{"formula": "MgFeInTe4", "sg": "#156", "xc": "DFT-r2SCAN", "unit cell volume (Z = 1) [Å³]": 230.8}